Computed values

LaCoGe3 (space group I4mm) by r²SCAN+rVV10 => ⟨ε_2^inter⟩ (λ = 800–2500 nm) 32.1, ⟨σ_abs⟩/V over the 700–1350 nm band for a small sphere in H₂O 3.7 μm² per μm³, ⟨σ_abs⟩/V over the 400–700 nm band for a small sphere in H₂O 12.3 μm² per μm³